First-principles data

When RhPtIn4 (#123) is calculated with r2SCAN, the reflectance at a wavelength of 450 nm is 41 %, the reflectance at a wavelength of 550 nm is 50 %, the reflectance at a wavelength of 633 nm is 69 % and the reflectance at a wavelength of 650 nm is 73 %.
When FePt4 (R-3m) is calculated with r2SCAN, the reflectance at a wavelength of 450 nm is 64 %, the reflectance at a wavelength of 550 nm is 70 %, the reflectance at a wavelength of 633 nm is 74 % and the reflectance at a wavelength of 650 nm is 74 %.
When SrMg2Sn2 (#11) is calculated with r2SCAN, the reflectance at a wavelength of 450 nm is 57 %, the reflectance at a wavelength of 550 nm is 51 %, the reflectance at a wavelength of 633 nm is 46 % and the reflectance at a wavelength of 650 nm is 46 %.
When Ta3AsTe3 (#176) is calculated with r2SCAN, the reflectance at a wavelength of 450 nm is 36 %, the reflectance at a wavelength of 550 nm is 36 %, the reflectance at a wavelength of 633 nm is 37 % and the reflectance at a wavelength of 650 nm is 39 %.